First-principles data

HgNaSb (P63mc, hexagonal), start: HSE06; G0W0 from HSE06 with spin-orbit coupling; energy margin of the topological classification (G0W0): 0.53 eV; signed inversion gap at the G0W0 level (negative when bands are inverted): -0.53 eV; lasting inversion energy E_inv at the G_0W_0 level: -0.53 eV